Computed values

WTiZrSnS8 (P-1); GFN1-xTB (tight binding); unit cell volume 238.6 Å³; number of formula units Z 1; volume per atom 19.88 Å³
SnHgAg₂TeS₃ (Cm, No. 8); HSEsol; unit cell volume 411.8 Å³; number of formula units Z 2; volume per atom 25.74 Å³
Ru₃LaSiGe (P6₃/mmc, No. 194); DFT-LDA; unit cell volume (Z = 2) 198.2 Å³
MgHgTe2 (Pmn21); HSE06 hybrid DFT; unit cell volume 276.1 Å³; number of formula units Z 2; volume per atom 34.51 Å³
PdRh₅ (P4/mmm, No. 123); DFT (PBEsol); unit cell volume (6 atoms) 82.08 Å³
Pd₂AsP₂Se (P2₁2₁2, No. 18); r2SCAN meta-GGA; unit cell volume (24 atoms) 444.5 Å³; volume per atom 18.52 Å³
GaAuTe₂ (I-42d, No. 122); DFT-LDA; unit cell volume 457.8 Å³; number of atoms in the cell 16; volume per atom 28.62 Å³
AlCu₁₁ (P-62m, No. 189); r2SCAN meta-GGA; unit cell volume (Z = 1) 139.8 Å³
CuK₂Rb₃As₂ (R-3m, No. 166); GAM; unit cell volume (hexagonal axes, Z = 3) 867.8 Å³
Cu₂Au (Fd-3m, No. 227); DFT (PBE); unit cell volume 335.5 Å³; number of formula units Z 8; volume per atom 13.98 Å³
beta-SrSi2 (I41/amd); r2SCAN meta-GGA; unit cell volume 273.3 Å³; number of formula units Z 4; volume per atom 22.78 Å³
BiZr₆Sb (P-6m2, No. 187); PET-OMat-S (machine-learned potential); unit cell volume 180.9 Å³; number of formula units Z 1
HgCdAgBSe₄ (I-4, No. 82); DFT (PBEsol); unit cell volume (Z = 2) 374.5 Å³
Sn₃CdTe₄ (P4/mmm, No. 123); PET-MAD-S 1.6 (machine-learned potential); unit cell volume 250.9 Å³; number of atoms in the cell 8
thorium nitride iodide (P4/nmm, No. 129); r2SCAN+D3(BJ); unit cell volume 157.2 Å³; number of formula units Z 2
HfTiGe (Ima2); TM; unit cell volume (Z = 4) 209.3 Å³